Calculated properties

Sm6NiBr10 (P-1); hybrid DFT (HSE06) (remark: 4f levels left out); calculated band gap E_g 0.62 eV
Sn3La5O (Fmmm), S_O, 1-in-4 replacement; DFT (r2SCAN) (remark: doubtful); substitution energy 3.04 eV
Ru2MgSr3O9 (P-3m1); hybrid DFT (HSE06); calculated E_g^dir 2.62 eV
ScInSe2 (R-3m); r²SCAN with spin–orbit coupling (remark: The undoped crystal's own electrons and holes change the coefficient by 10 μV/K or more up to 10¹⁹ per cm³ at 600 K and up to 10¹⁹ at 900 K, and the second set's often at heavier doping and lower temperature too. Those values hang on the gap, and on giving electrons and holes the same relaxation time. r2SCAN usually makes a gap too narrow. HSE06 gives these bands a gap of 0.44 eV); 300 K intrinsic carrier concentration 1.7e+17 cm⁻³; 600 K intrinsic carrier concentration 5.3e+18 cm⁻³; 900 K intrinsic carrier concentration 2.1e+19 cm⁻³
PbBaSi2O6 (Cmcm); an optimally tuned hybrid (PBE-based); tuned short-range Fock exchange fraction α 30.3 %; spread Ω of the Wannier function used in the optimal tuning 1.22 Å²
Pd2YB (P6_222); DFT (r2SCAN); Fermi-level DOS projected onto Y 4d orbitals (per eV per Y atom) 0.41; Fermi-level DOS projected onto Pd 4d orbitals (per eV per Pd atom) 0.063; Fermi-level DOS projected onto B 2p orbitals (per eV per B atom) 0.16
B6As (R-3m), N_As, defect formation energy minimized over growth conditions; r²SCAN with HSE06 band edges; formation energy at the VBM for charge state 0 2.50 eV; formation energy at the VBM for charge state -1 4.91 eV; formation energy at the VBM for charge state -2 8.20 eV
HoHO (F-43m); DFT (r2SCAN) (remark: signs depend on the cell's orientation); lattice contribution to the linear electro-optic coefficient r41 -1.80 pm/V
HfZrO4 (Pc), Mg on Hf's site next to Sr on Hf's site, an ordered alloy; hybrid DFT (HSE06) (remark: the host may rearrange around Mg_Hf–Sr_Hf(+2); shallow levels aren't counted); highest charge state in which the defect is stable 2 e
SnZr4SiC2 (P-6m2); DFT (r2SCAN); mean Bader atomic volume of zirconium 13.7 Å^3; mean Bader atomic volume of tin 28.6 Å^3; mean Bader atomic volume of silicon 24.0 Å^3; mean Bader atomic volume of carbon 14.8 Å^3
Ga2Cu2Se3S (C2), Cu_Ga, defect formation energy minimized over growth conditions; r²SCAN with HSE06 band edges (remark: further charges may be stable); formation energy at the VBM for charge state 0 0.66 eV; formation energy at the VBM for charge state -1 1.41 eV; formation energy at the VBM for charge state -2 1.98 eV
In2BaO4 (P2_1/c), hole trapped by its own lattice distortion; DFT (r2SCAN); trapping energy 0.39 eV; trap level above the valence band edge 1.35 eV; lattice deformation energy 0.96 eV; activation energy for hopping 0.28 eV